With r²SCAN+U, we obtain for NASICON-type lithium iron(III) phosphate a shear modulus μ of 52.7 GPa, an E of 135 GPa, a lateral contraction ratio ν of 0.28, a D_calc of 3.07 g/cc, a hydrostatic bulk modulus of 99.3 GPa and a Ranganathan–Ostoja-Starzewski anisotropy index of 0.21. Calculations on negative charge carriers (e⁻) in AgCd2GaSe4 (space group I-42m) with r²SCAN + spin-orbit coupling yield a Seebeck coefficient α for a doping density of 1e+18/cm³ at 600 K of -296 uV/K and a Seebeck coefficient α for a doping density of 1e+19/cm³ at 600 K of -127 uV/K. With r²SCAN, we obtain for Y2PdCuGa4 (space group Amm2) an average Bader volume of Y of 15.4 Å^3, an average Bader volume of Pd of 21.4 Å^3, an average Bader volume of Cu of 16.9 Å^3 and an average Bader volume of Ga of 18.6 Å^3. Calculations on amorphous Ge37Te55Se8 with r²SCAN+rVV10 (remark: a learned potential made the glass) yield a material density of 5.354 g/cc, an E of 22.709 GPa, a mean coordination number (MCN) of 2.760, an average bond length d_avg of 2.652 Å and a per-atom formation energy of 0.027 eV per atom. With LAK, we obtain for In3Se (space group R-3m) an E_form of -0.3 eV per atom. With r²SCAN, we obtain for CrMn2SbN (space group P4/mmm) a Mn–N nearest-neighbor distance of 2.08 Å, a Cr–N nearest-neighbor distance of 2.10 Å and a Cr–Sb nearest-neighbor distance of 2.94 Å. With r²SCAN+U, we obtain for NiV2O6 (nickel metavanadate) (space group C2/m) a specific heat at constant volume at 298 K of 0.632 J/g·K. Calculations on hexagonal WC(10-10) grown on cubic ScNiBi(100) with r²SCAN+rVV10 (remark: this method failed a lab check: work of separation) yield a work of separation of 2.96 J m-2.